Simulation summary

| crystal | symmetry | functional | result |
|---|---|---|---|
| C10H9BrO2 | P-1 | r2SCAN+rVV10 | electrons per atom (filled shells, C 2p) 2.8; band centre from the valence band top (filled shells, C 2p) -5.17 eV; electrons per atom (filled shells, H 1s) 0.6; band centre from the valence band top (filled shells, H 1s) -5.92 eV; electrons per atom (filled shells, O 2p) 4.6; band centre from the valence band top (filled shells, O 2p) -4.39 eV |
| Cs2Cd2Te2S | C2/m | r2SCAN+rVV10 | electrons per atom (filled shells, Te 5p) 5.1; band centre from the valence band top (filled shells, Te 5p) -1.47 eV; electrons per atom (filled shells, S 3p) 5.4; band centre from the valence band top (filled shells, S 3p) -1.15 eV |
| ScTl3S3 | No. 11 | r2SCAN+rVV10 | electrons per atom (filled shells, Tl 6s) 1.8; band centre from the valence band top (filled shells, Tl 6s) -4.63 eV; electrons per atom (filled shells, Tl 6p) 1.1; electrons per atom (filled shells, Sc 3d) 1.6; electrons per atom (filled shells, S 3p) 4.7; band centre from the valence band top (filled shells, S 3p) -2.39 eV |
| CoAsTe | Pmn21 | r²SCAN | electrons per atom (filled shells, Co 3d) 7.9; band centre from the Fermi level (filled shells, Co 3d) -2.20 eV; electrons per atom (filled shells, As 4s) 1.8; band centre from the Fermi level (filled shells, As 4s) -11.29 eV; electrons per atom (filled shells, As 4p) 3.5; band centre from the Fermi level (filled shells, As 4p) -3.73 eV |
| Ag7Pt3 | No. 38 | r²SCAN | electrons per atom (filled shells, Pt 5d) 9.3; band centre from the Fermi level (filled shells, Pt 5d) -2.29 eV; electrons per atom (filled shells, Ag 4d) 9.8; band centre from the Fermi level (filled shells, Ag 4d) -4.54 eV |
| Zn5AgCo2Sc2 | No. 127 | r²SCAN | electrons per atom (filled shells, Sc 3d) 2.2; band centre from the Fermi level (filled shells, Sc 3d) -1.89 eV; electrons per atom (filled shells, Co 3d) 8.0; band centre from the Fermi level (filled shells, Co 3d) -1.81 eV; electrons per atom (filled shells, Ag 4d) 9.8; band centre from the Fermi level (filled shells, Ag 4d) -5.17 eV |
| ReAcPO | No. 129 | r²SCAN | electrons per atom (filled shells, P 3p) 3.5; band centre from the Fermi level (filled shells, P 3p) -4.26 eV; electrons per atom (filled shells, O 2p) 4.5; band centre from the Fermi level (filled shells, O 2p) -3.50 eV |
| InRhNiMn | No. 216 | r²SCAN | electrons per atom (filled shells, Mn 3d) 5.5; band centre from the Fermi level (filled shells, Mn 3d) -2.97 eV; electrons per atom (filled shells, Ni 3d) 8.9; band centre from the Fermi level (filled shells, Ni 3d) -2.20 eV; electrons per atom (filled shells, Rh 4d) 8.5; band centre from the Fermi level (filled shells, Rh 4d) -2.69 eV |